Q: What does r²SCAN+rVV10 give for Ca2As [Fm-3m]?
A: The nearest neighbours (Ca–As) is 3.01 Å.

Q: What does r²SCAN+rVV10 give for TlAg3Br2Cl6 [C2/m]?
A: The nearest neighbours (Tl–Cl) is 2.47 Å, the nearest neighbours (Ag–Cl) is 2.51 Å and the nearest neighbours (Ag–Br) is 2.66 Å.

Q: What does r²SCAN+rVV10 give for AlRhCl6 [C2]?
A: The nearest neighbours (Al–Cl) is 2.32 Å and the nearest neighbours (Rh–Cl) is 2.34 Å.

Q: What does r2SCAN give for Sr2AgIn3Ga4 [P-4m2]?
A: The nearest neighbours (In–Ga) is 2.67 Å, the nearest neighbours (Ag–Ga) is 2.74 Å and the nearest neighbours (Sr–Ga) is 3.48 Å.

Q: What does r²SCAN+rVV10 give for TlCaInSe3 [Cmcm]?
A: The nearest neighbours (In–Se) is 2.54 Å, the nearest neighbours (Ca–Se) is 2.97 Å and the nearest neighbours (Tl–Se) is 3.34 Å.

Q: What does r2SCAN give for Ni3IrPt4 [I4/mmm]?
A: The nearest neighbours (Ni–Pt) is 2.62 Å and the nearest neighbours (Ir–Pt) is 2.70 Å.

Task: estimate the r2SCAN result for YNbCo4B4 [P4/mmm].
Answer: nearest neighbours (B–B) 1.88 Å, nearest neighbours (Co–B) 1.97 Å, nearest neighbours (Nb–B) 2.62 Å and nearest neighbours (Y–B) 2.84 Å

Q: What does r²SCAN+U give for LiV(SO4)2 [P1]?
A: The nearest neighbours (S–O) is 1.43 Å, the nearest neighbours (Li–O) is 1.90 Å and the nearest neighbours (V–O) is 1.94 Å.

Task: estimate the r2SCAN result for LaYCoCu [Amm2].
Answer: nearest neighbours (Co–Cu) 2.65 Å, nearest neighbours (Y–Co) 2.86 Å and nearest neighbours (La–Cu) 2.94 Å

Q: What does r2SCAN give for Sr2OClF [C2/m]?
A: The nearest neighbours (Sr–O) is 2.26 Å, the nearest neighbours (Sr–F) is 2.42 Å and the nearest neighbours (Sr–Cl) is 3.05 Å.

Q: What does r²SCAN+rVV10 give for C13H9N2O3ReS [P-1]?
A: The nearest neighbours (H–C) is 1.08 Å, the nearest neighbours (C–O) is 1.16 Å, the nearest neighbours (N–C) is 1.34 Å, the nearest neighbours (H–S) is 1.35 Å and the nearest neighbours (Re–C) is 1.91 Å.

Q: What does r2SCAN give for Y2MgInC [P4/mmm]?
A: The nearest neighbours (Mg–C) is 2.21 Å, the nearest neighbours (Y–C) is 2.48 Å and the nearest neighbours (Y–In) is 3.32 Å.